Computed values

Q: What does r²SCAN+rVV10 give for Sc2MgTe4 in Fd-3m?
A: The unit cell volume (56 atoms) is 1752 Å³.